Simulation summary

DFT (PBE) run on alumina (Pnma, orthorhombic) finished: unit cell volume (Z = 4) = 168.2 Å³
DFT-LDA run on TaVCSi (R3m, rhombohedral) finished: unit cell volume (hexagonal axes) = 148.9 Å³, number of atoms in the cell = 12